Calculated properties

* Sr₂CoO₂Cl₂ [I4/mmm, #139]: r²SCAN+U stiffness coefficient c11 148 GPa, stiffness coefficient c12 77.0 GPa, stiffness coefficient c13 31.5 GPa, stiffness coefficient c33 71.3 GPa, stiffness coefficient c44 30.4 GPa, stiffness coefficient c66 73.5 GPa